Computed values

| Compound | Space group | Theory | Result |
|---|---|---|---|
| Li2CoCrO4 | P2/m, no. 10 | r2SCAN+U shifted to the HSE06 gap | static index of refraction (electronic only) 2.12; high-frequency dielectric constant ε∞ 4.49; 589 nm refractive index 2.19; birefringence Δn at long wavelengths 0.181; birefringence Δn at 589 nm 0.209; Abbe's number 22 |
| AlPNCl5 | P-1, no. 2 | r2SCAN+rVV10 shifted to the HSE06 gap | static index of refraction (electronic only) 1.67; high-frequency dielectric constant ε∞ 2.78; 589 nm refractive index 1.69; birefringence Δn at long wavelengths 0.051; birefringence Δn at 589 nm 0.055; Abbe's number 45 |
| Re2PCl13 | P21/m | r2SCAN+rVV10 shifted to the HSE06 gap | static index of refraction (electronic only) 2.01; high-frequency dielectric constant ε∞ 4.05; 589 nm refractive index 2.11; birefringence Δn at long wavelengths 0.189; birefringence Δn at 589 nm 0.267; Abbe's number 11 |
| LiCo2TeO6 | P1, no. 1 | r2SCAN+U shifted to the HSE06 gap | static index of refraction (electronic only) 2.22; high-frequency dielectric constant ε∞ 4.94; 589 nm refractive index 2.64; birefringence Δn at long wavelengths 0.267; birefringence Δn at 589 nm 0.699; E_onset (direct absorption, α = 1/μm) 2.25 eV |
| BaGa4O7 | C2/c, no. 15 | r2SCAN shifted to the HSE06 gap | static index of refraction (electronic only) 1.73; high-frequency dielectric constant ε∞ 2.98; 589 nm refractive index 1.75; birefringence Δn at long wavelengths 0.024; birefringence Δn at 589 nm 0.026; Abbe's number 42 |
| Rb4Hf5O12 | P-3m1, no. 164 | r2SCAN shifted to the HSE06 gap | static index of refraction (electronic only) 1.92; high-frequency dielectric constant ε∞ 3.69; 589 nm refractive index 1.95; birefringence Δn at long wavelengths 0.002; birefringence Δn at 589 nm 0.002; Abbe's number 44 |
| La2GeWO8 | I-4, no. 82 | r2SCAN shifted to the HSE06 gap | static index of refraction (electronic only) 2.00; high-frequency dielectric constant ε∞ 4.02; 589 nm refractive index 2.04; birefringence Δn at long wavelengths 0.042; birefringence Δn at 589 nm 0.046; Abbe's number 37 |
| Li2US4 | Imma | r2SCAN shifted to the HSE06 gap + SOC | static index of refraction (electronic only) 2.65; high-frequency dielectric constant ε∞ 7.01; 589 nm refractive index 2.98; birefringence Δn at long wavelengths 0.440; birefringence Δn at 589 nm 0.726; E_onset (direct absorption, α = 1/μm) 1.49 eV |
| KAgZrSeS2 | P21/m, no. 11 | r2SCAN shifted to the HSE06 gap | static index of refraction (electronic only) 2.57; high-frequency dielectric constant ε∞ 6.62; 589 nm refractive index 2.94; birefringence Δn at long wavelengths 0.311; birefringence Δn at 589 nm 0.509; E_onset (direct absorption, α = 1/μm) 2.03 eV |
| CmP5 | P21/m, no. 11 | r2SCAN shifted to the HSE06 gap | static index of refraction (electronic only) 3.45; high-frequency dielectric constant ε∞ 11.9; 589 nm refractive index 3.86; birefringence Δn at long wavelengths 0.133; birefringence Δn at 589 nm 0.307; E_onset (direct absorption, α = 1/μm) 1.27 eV |
| C20H20N6NiO10 | P-1, no. 2 | r2SCAN+rVV10 shifted to the HSE06 gap | static index of refraction (electronic only) 1.78; high-frequency dielectric constant ε∞ 3.17; 589 nm refractive index 1.84; birefringence Δn at long wavelengths 0.329; birefringence Δn at 589 nm 0.392; E_onset (direct absorption, α = 1/μm) 2.77 eV |
| Cs3PaU2As6 | C2/m, no. 12 | r2SCAN+rVV10 shifted to the HSE06 gap | static index of refraction (electronic only) 3.16; high-frequency dielectric constant ε∞ 9.98; 589 nm refractive index 3.26; birefringence Δn at long wavelengths 0.703; birefringence Δn at 589 nm 0.219; E_onset (direct absorption, α = 1/μm) 1.44 eV |
| LiAgCu2O2 | Ibam | r2SCAN shifted to the HSE06 gap | static index of refraction (electronic only) 2.54; high-frequency dielectric constant ε∞ 6.46; 589 nm refractive index 2.85; birefringence Δn at long wavelengths 0.084; birefringence Δn at 589 nm 0.269; E_onset (direct absorption, α = 1/μm) 2.24 eV |
| Ag2HgSiSe4 | I-42m | r2SCAN+rVV10 shifted to the HSE06 gap | static index of refraction (electronic only) 2.85; high-frequency dielectric constant ε∞ 8.14; 589 nm refractive index 3.13; birefringence Δn at long wavelengths 0.076; birefringence Δn at 589 nm 0.123; E_onset (direct absorption, α = 1/μm) 1.02 eV |
| TiAt2Br | Amm2, no. 38 | r2SCAN+rVV10 shifted to the HSE06 gap | static index of refraction (electronic only) 2.56; high-frequency dielectric constant ε∞ 6.54; 589 nm refractive index 2.94; birefringence Δn at long wavelengths 0.492; birefringence Δn at 589 nm 0.844; E_onset (direct absorption, α = 1/μm) 1.61 eV |
| Tl2YNpO6 | Fm-3m, no. 225 | r2SCAN shifted to the HSE06 gap | static index of refraction (electronic only) 2.39; high-frequency dielectric constant ε∞ 5.70; 589 nm refractive index 2.59; E_onset (direct absorption, α = 1/μm) 1.78 eV; calculated optical absorption onset relative to Eg 0.12 eV; E_onset (direct absorption, α = 10/μm) 3.64 eV |